Computed values

At the r2SCAN level, LaSr$_3$Pd (I4mm, no. 107) shows a volume of the conventional unit cell (Z = 2) of 444.1 Å³. At the r2SCAN+D3(BJ) level, InAlTeS2 (Cm) shows a unit-cell volume of 508.9 Å³, a number of formula units Z of 4 and a volume per atom of 25.45 Å³. At the BLYP level, K3In2Br5 (I4/mmm) shows a cell volume V (20 atoms) of 780.3 Å³ and a volume per atom of 39.02 Å³. At the r2SCAN+rVV10 level, La$_3$CBr$_5$ (C2/c, no. 15) shows a volume of the unit cell (72 atoms) of 2154 Å³ and a volume per atom of 29.92 Å³. According to rev-vdW-DF2, vacancy-ordered double perovskite Cs2SnBr6 (Fm-3m) has a unit-cell volume of 1267 Å³, a number of formula units Z of 4 and a volume per atom of 35.19 Å³. According to r2SCANh, LuGa$_{24}$Al$_7$N$_{32}$ (P1, no. 1) has a unit cell volume of 718.1 Å³, a number of atoms in the cell of 64 and a volume per atom of 11.22 Å³. At the r2SCAN level, MgIn2Se4 (I-4) shows a volume of the conventional unit cell of 404.2 Å³ and a number of formula units Z of 2. At the vdW-DF3-opt2 level, K$_2$FeGe$_3$Se$_8$ (P2$_1$, no. 4) shows a cell volume of 1560 Å³ and a number of formula units Z of 4. According to PET-OMat-S (machine-learned potential), Hg$_2$Mg$_2$STe$_2$Se (Amm2, no. 38) has a volume of the unit cell of 496.2 Å³ and a number of formula units Z of 2. At the LDA level, GaN (P63/mmc) shows a unit cell volume (4 atoms) of 59.97 Å³. At the r2SCAN+SOC level, CsRbPdS$_2$ (Imm2, no. 44) shows a unit cell volume of 280.6 Å³ and a number of atoms in the cell of 10. According to r2SCAN+D3, IrTeI (P2$_1$/m, no. 11) has a cell volume (Z = 2) of 167.2 Å³. At the LDA level, Cu (Fm-3m) shows a unit cell volume (4 atoms) of 43.50 Å³. According to r2SCAN, SrRuAgP (P4/nmm, no. 129) has a cell volume V (Z = 2) of 174.3 Å³. According to r2SCAN, at 300 K with vibrations, alpha-Y has a volume of the conventional unit cell of 68.04 Å³ and a number of atoms in the cell of 2. At the rev-vdW-DF2 level, 1T-TaS$_2$ shows a cell volume of 57.33 Å³ and a number of formula units Z of 1. According to r2SCAN+rVV10, InGeTe (R$\bar{3}$m, no. 166) has a cell volume V (hexagonal axes, 18 atoms) of 559.8 Å³ and a volume per atom of 31.10 Å³. According to r2SCAN, HfPdPtIn (F$\bar{4}$3m, no. 216) has a volume of the unit cell (16 atoms) of 282.2 Å³. According to vdW-DF, alpha-Mg$_2$C$_3$ has a unit cell volume of 132.4 Å³ and a number of atoms in the cell of 10. According to r2SCAN, In$_3$Al$_5$P$_6$Sb$_2$ (R3m, no. 160) has a unit cell volume (hexagonal axes) of 1174 Å³ and a number of formula units Z of 3. According to PBEsol, MgCdHgTe3 (P-4m2) has a unit-cell volume of 407.9 Å³ and a number of atoms in the cell of 12. According to r2SCAN, YNiH$_4$ (Cmcm, no. 63) has a volume of the conventional unit cell of 195.6 Å³, a number of atoms in the cell of 24 and a volume per atom of 8.150 Å³. According to MACE-MPA-0 (machine-learned potential), CaAsP (Pm, no. 6) has a unit cell volume of 130.4 Å³ and a number of atoms in the cell of 6. According to PBEsol, B2 NiMn (Pm$\bar{3}$m, no. 221) has a cell volume V (Z = 1) of 23.63 Å³.